Computed values

Formula  Space group  Method  Result
tetragonal Sc$_2$FeGa$_8$  P4/mmm, #123  r2SCAN  electric field gradient V$_{zz}$ at Sc -0.33 ×10²¹ V/m²; scandium electric field gradient (EFG) asymmetry parameter 0.00; magnitude of the Sc quadrupole coupling constant 1.74 MHz; frequency of the uppermost Sc NQR line 0.373 MHz; electric field gradient V$_{zz}$ at Fe 2.09 ×10²¹ V/m²; iron electric field gradient (EFG) asymmetry parameter 0.00
tetragonal Ag$_2$SbO$_4$  P4$_1$22, #91  r2SCAN  electric field gradient V$_{zz}$ at Sb -4.71 ×10²¹ V/m²; antimony electric field gradient (EFG) asymmetry parameter 0.76; magnitude of the Sb quadrupole coupling constant 61.9 MHz; frequency of the uppermost Sb NQR line 17.0 MHz
tetragonal SrPdAu$_4$In  I$\bar{4}$m2, #119  r2SCAN  electric field gradient V$_{zz}$ at Pd 1.54 ×10²¹ V/m²; palladium electric field gradient (EFG) asymmetry parameter 0.00; magnitude of the Pd quadrupole coupling constant 24.6 MHz; frequency of the uppermost Pd NQR line 7.38 MHz; electric field gradient V$_{zz}$ at In -12.2 ×10²¹ V/m²; indium electric field gradient (EFG) asymmetry parameter 0.00
hexagonal Er$_5$Si$_3$C  P6$_3$/mcm, #193  r2SCAN  electric field gradient V$_{zz}$ at Si 3.92 ×10²¹ V/m²; silicon electric field gradient (EFG) asymmetry parameter 0.24; electric field gradient V$_{zz}$ at C -1.18 ×10²¹ V/m²; carbon electric field gradient (EFG) asymmetry parameter 0.00
AlVMoO6  P42nm  r²SCAN+U  electric field gradient V$_{zz}$ at Al -1.13 ×10²¹ V/m²; aluminum electric field gradient (EFG) asymmetry parameter 0.62; magnitude of the Al quadrupole coupling constant 4.01 MHz; frequency of the uppermost Al NQR line 1.13 MHz; electric field gradient V$_{zz}$ at V 5.37 ×10²¹ V/m²; vanadium electric field gradient (EFG) asymmetry parameter 0.03
monoclinic AuGeAs  C2, #5  r2SCAN  electric field gradient V$_{zz}$ at Ge 6.36 ×10²¹ V/m²; magnitude of the Ge quadrupole coupling constant 30.1 MHz; frequency of the uppermost Ge NQR line 5.02 MHz; electric field gradient V$_{zz}$ at As 10.8 ×10²¹ V/m²; arsenic electric field gradient (EFG) asymmetry parameter 0.27
cubic YZn$_3$Mn$_4$O$_{12}$  Im$\bar{3}$, #204  r²SCAN+U  electric field gradient V$_{zz}$ at Y 0.00 ×10²¹ V/m²; electric field gradient V$_{zz}$ at Zn 16.3 ×10²¹ V/m²; zinc electric field gradient (EFG) asymmetry parameter 0.12; magnitude of the Zn quadrupole coupling constant 48.1 MHz; frequency of the uppermost Zn NQR line 14.4 MHz; electric field gradient V$_{zz}$ at Mn -1.02 ×10²¹ V/m²
rhombohedral Rb$_4$BeAs$_2$  R$\bar{3}$m, #166  r²SCAN+rVV10  electric field gradient V$_{zz}$ at Be -1.15 ×10²¹ V/m²; beryllium electric field gradient (EFG) asymmetry parameter 0.00; magnitude of the Be quadrupole coupling constant 1.48 MHz; frequency of the uppermost Be NQR line 0.738 MHz; electric field gradient V$_{zz}$ at As -4.01 ×10²¹ V/m²; arsenic electric field gradient (EFG) asymmetry parameter 0.00